DFT results

r²SCAN predicts that DyLi3Se6Sm2 (C2/m) has an out-of-plane hole effective mass (⊥ ab) of 0.34 m0, a hole eff. mass (b direction) of 1.9 m0 and an a-axis hole mass mh,a of 1.9 m0.
r2SCAN+rVV10 gives Hg2Rb2STe2 (C2/m) a hole eff. mass (b direction) of 0.28 m0, a hole effective mass along a direction 11° from [10−1] of 2.9 m0 and a hole effective mass along a direction 23° from [101] of 3.5 m0.
r²SCAN predicts that Cu2ErGaO7Sr2 (Ima2) has a hole eff. mass (b direction) of 0.33 m0 and a hole effective mass along c of 0.49 m0.
r2SCAN+rVV10 predicts that PbSn2Br6 (R-3m) has an in-plane (ab) hole effective mass of 1.2 m0 and a hole effective mass along c of 28 m0.
r2SCAN+U predicts that Sr2Y4Cu2Fe2O13 (C2/c) has a hole effective mass along c of 0.87 m0 and a hole eff. mass (b direction) of 1.0 m0.
r²SCAN gives S28Si4SnY12 (P1) an a-axis hole mass mh,a of 1.9 m0, a hole effective mass at 26° from the normal to the ab plane of 28 m0 and a hole mass 8° off the (010) normal of 39 m0.
r²SCAN gives CaPb2UO6 (P21/c) a mh* (8° from c) of 1.0 m0, a hole effective mass at 8 degrees from the direction perpendicular to the bc plane of 1.2 m0 and a hole eff. mass (b direction) of 1.6 m0.
r2SCAN+rVV10 predicts that BaLa2S4 (Pnma) has an a-axis hole mass mh,a of 1.8 m0, a hole eff. mass (b direction) of 2.2 m0 and a hole effective mass along c of 4.9 m0.